With r2SCAN with HSE06's shift, we obtain for amorphous In26Al14O60 (remark: a learned potential made the glass) a refractive index (633 nm) of 1.974.
Calculations on the (100) surface of Mg2Te3O8 [C2/c] (ending in half a plane of O over half a plane of Te, half a plane of O and O) with r²SCAN yield a bulk CBM minus lowest unoccupied surface-state energy of 0.56 eV and a direction-averaged surface stress (tensile positive) of 0.3 N/m.